Simulation summary

phonons alone in PBEsol, at 300 K gives GaEr4S2 (space group Cmcm) an electron mean free path λ (300 K) of 3.4 nm.